Calculated properties

VPbO2 in R-3m, No. 166, uniaxial strain ∥ [1-100]: +3%, transverse dimensions constant by LDA → magnetic moment per atom 0.43 Bohr magnetons per atom
Ba6Gd2W3O18 in R-3m by r2SCAN → magnetic moment per atom 0.48 Bohr magnetons per atom
TiCrAg in P4/nmm by r2SCAN → magnetic moment per atom 0.00 Bohr magnetons per atom
Hf2Nb2Mn6GaAl in R3m by r2SCAN → magnetic moment per atom 0.01 Bohr magnetons per atom
RbCuF3 in P4/mbm, No. 127 by r2SCAN → magnetic moment per atom 0.00 Bohr magnetons per atom
Hf3Mn2Ni in P4/mmm by r2SCAN → magnetic moment per atom 0.02 Bohr magnetons per atom
KIn2PuI6 in R3 by r2SCAN+U → magnetic moment per atom 0.50 Bohr magnetons per atom
Nb2MoCo in P4/mmm, No. 123, ε_[001] = +1.2%, uniaxial by r2SCAN+rVV10 → magnetic moment per atom 0.34 Bohr magnetons per atom
Al(IO3)F2 in P6_3, No. 173 by r2SCAN → magnetic moment per atom 0.00 Bohr magnetons per atom
HfZn3 in P-3m1, No. 164 by r2SCAN → magnetic moment per atom 0.00 Bohr magnetons per atom
CoRh6Pt2 in C2/m, No. 12 by r2SCAN → magnetic moment per atom 0.00 Bohr magnetons per atom
MgNi4O5(O2)2 in P2/c, No. 13 by r2SCAN → magnetic moment per atom 0.00 Bohr magnetons per atom
NaGeSbO5 in C2/c, No. 15 by r2SCAN → magnetic moment per atom 0.00 Bohr magnetons per atom
Rh2Te3 in R-3c by r2SCAN → magnetic moment per atom 0.00 Bohr magnetons per atom
VSi7As8S8 in P1 by r2SCAN+rVV10 (remark: the magnetic order is undecided) → magnetic moment per atom 0.04 Bohr magnetons per atom
Tl2PaTe3O12 in R-3m, No. 166 by r2SCAN → magnetic moment per atom 0.00 Bohr magnetons per atom
Mn6C2O in Cmmm, No. 65 by HSE12 → magnetic moment per atom 2.35 Bohr magnetons per atom
sulvanite-type Cu3TaS4 in P-43m by HSE06 → magnetic moment per atom 0.00 Bohr magnetons per atom
VMoPd in P4/nmm, No. 129 by r2SCAN → magnetic moment per atom 0.08 Bohr magnetons per atom
monoclinic BiScO3 by r2SCAN+rVV10 → magnetic moment per atom 0.00 Bohr magnetons per atom
HfFe6Ge6 in Immm by r2SCAN → magnetic moment per atom 0.00 Bohr magnetons per atom
Ta5Fe6GeSb4 in I-4, No. 82 by r2SCAN → magnetic moment per atom 0.03 Bohr magnetons per atom
Np4Tc7Ge6 in Im-3m, No. 229 by r2SCAN → magnetic moment per atom 0.48 Bohr magnetons per atom
pyrochlore Sm2Ti2O7 by HSE06 (remark: 4f moments left out) → magnetic moment per atom 0.00 Bohr magnetons per atom
LiEuPSe4 in Ama2 by HSEsol (remark: in its own antiferromagnetic order) → magnetic moment per atom 0.00 Bohr magnetons per atom
BaLaPd2Sb2 in P-3m1, No. 164 by r2SCAN+rVV10 → magnetic moment per atom 0.00 Bohr magnetons per atom
Nb4VS8 in P6_3/mmc, No. 194 by r2SCAN+rVV10 (remark: the magnetic order is undecided) → magnetic moment per atom 0.14 Bohr magnetons per atom
CuSb in Pmma, No. 51 by r2SCAN → magnetic moment per atom 0.00 Bohr magnetons per atom
Tl2BaSnSe4 in P-421c by r2SCAN+rVV10 → magnetic moment per atom 0.00 Bohr magnetons per atom
Ti4CoAu in P4/mmm, No. 123 by PBEsol → magnetic moment per atom 0.05 Bohr magnetons per atom
BiTi4S8 in C2, No. 5 by r2SCAN → magnetic moment per atom 0.00 Bohr magnetons per atom
Fe2CoGa in F-43m by LAK → magnetic moment per atom 1.78 Bohr magnetons per atom; vs lab value: Fe2CoGa (L2_1, Fm-3m): saturation moment per atom 1.27 μB